Ta10Ni2Rh3 (Pnnm), (021) face, no spin by r²SCAN => surface energy γ 2.86 J/m^2
ScAgTe2 (R3m), (11-20) face, 4.2 Å film by HISS+SOC (remark: doubtful: it includes the strain energy of another functional's geometry) => surface energy γ 0.30 J/m^2
GeIrSe (P2_1/c), (011) face by r²SCAN+rVV10 => surface energy γ 1.52 J/m^2
RaPtH3 (C2/c), (110) face by r²SCAN+rVV10 => surface energy γ 0.55 J/m^2
CuV4O11 (Cm), (001) face by r²SCAN (remark: perhaps lowered by a distortion) => surface energy γ 0.54 J/m^2
SrAl2SiO3N2 (P2_12_12_1), (010) face, top layer N (out of AlN), then Al (out of AlN), Sr, O, AlON, SiO, SiO, AlON, O, Sr, AlN, AlN and Sr by r²SCAN => surface energy γ 2.27 J/m^2
NpSi (Cmcm), (001) surface, ending in Si over 2 Np by r²SCAN => surface energy γ 1.36 J/m^2
Ca2Y6SbSe7 (Fm-3m), (100) face by GGA-PBEsol => surface energy γ 0.56 J/m^2
Cs2MnVSe4 (P4_222), (101) face by r²SCAN+rVV10 => surface energy γ 0.45 J/m^2
PbCrO4 (I4_1/a), (001) face, no spin by r²SCAN => surface energy γ 0.30 J/m^2
tavorite Fe(SO4)F (C2/c), (10-1) face, top layer O, then FeSO2F by r²SCAN+U => surface energy γ 0.60 J/m^2
Co3Al2Si3 (P-1), (010) face, top layer Si, then Al by r²SCAN => surface energy γ 1.31 J/m^2
Ba3Ga3N5 (C2/c), (101) surface by r²SCAN => surface energy γ 0.81 J/m^2
(CO2)(TeF6) (P-1), (001) face by r²SCAN+rVV10 => surface energy γ 0.10 J/m^2
Cs2KRh(CN)6 (P21/c), (10-1) surface, ending in N over CN and CN by r²SCAN => surface energy γ 0.22 J/m^2
B2SO6 (P2_1/c), (010) face by r²SCAN => surface energy γ 0.17 J/m^2
alpha-Mg2SiO4, (100) face by r²SCAN+rVV10 => surface energy γ 1.37 J/m^2
Nb5W4 (I4/mmm), (107) face by r²SCAN => surface energy γ 2.95 J/m^2
LaCuTe2 (Pnma), (101) face by r²SCAN+rVV10 => surface energy γ 0.40 J/m^2
Nb2Mo2Mn8InAlSn2 (P4/mmm), (001) surface by r²SCAN => surface energy γ 1.40 J/m^2
Cu5O2(AsO4)2 (P-1), (001) face by r²SCAN+U+rVV10 => surface energy γ 0.89 J/m^2
PmCu2BS4 (P3_121), (10-11) face by r²SCAN => surface energy γ 0.61 J/m^2
Ca3Al2P4 (C2/c), (20-1) surface by r²SCAN => surface energy γ 0.80 J/m^2
Ag2In2GeS6 (Cc), (001) face by r²SCAN => surface energy γ 0.44 J/m^2